We ran r2SCAN on scheelite-type BaWO4 (space group I41/a) and found that its self-trapping energy E$_{ST}$ for electrons is 1.02 eV, its electron polaron level below the CBM is 2.66 eV and its energy level below the CBM of an electron self-trapped on W is 2.66 eV.